First-principles data

1. MoNi₆Rh (Fmmm, no. 69): r2SCAN meta-GGA total magnetic moment 0.00 μB/formula unit
2. Ti₅B₈N (R3̄m, no. 166): r2SCAN meta-GGA total magnetic moment 0.00 μB/formula unit
3. strontium nickel molybdate (Sr₂NiMoO₆) (Fm3̄m, no. 225): r2SCAN+U net magnetic moment per f.u. 0.00 μ_B
4. La₂Ir₃PtSi₄ (P4̄m2, no. 115): DFT (PBE) total spin moment per formula unit 0.00 μB
5. LaAs2 (P21/c): r2SCAN+rVV10 total magnetic moment 0.00 μB per formula unit
6. Li₂InNiF₈ (Cmmm, no. 65): rev-vdW-DF2 (remark: another spin order may be lower) net moment 1.00 μB/formula unit
7. Ba₅CaIr₄O₁₈ (P1, no. 1): r2SCAN meta-GGA total magnetic moment per formula unit 0.00 μB
8. Be₆As₃P (C2, no. 5): r2SCAN meta-GGA net moment 0.00 μB/formula unit
9. La₅Ge₃ (P6₃/mcm, no. 193): r2SCAN meta-GGA net moment per formula unit 2.60 μB
10. PbCaRu₂O₆ (I4̄2m, no. 121): SCAN (remark: another spin order may be lower) total magnetic moment 0.73 μB/formula unit
11. NiGaF₅ (Immm, no. 71): PBEsol+SOC (remark: other calculations of this phase find no net moment) magnetic moment per formula unit 2.00 μB
12. cementite (Fe3C) (Pnma): r2SCAN meta-GGA net magnetic moment 6.98 μB per formula unit
13. nickel titanium oxide (NiTiO₃) (R3c, no. 161): r2SCAN+U total magnetic moment 0.00 μB per formula unit
14. MoPo2O7 (Pmn21): r2SCAN+rVV10 net magnetic moment per f.u. 0.00 μ_B
15. Sc₄AsP₂ (C2/c, no. 15): r2SCAN meta-GGA total magnetic moment per formula unit 0.00 μB
16. Bi3Ru3O11 (Pn-3): r2SCAN meta-GGA total magnetic moment 0.64 μB per formula unit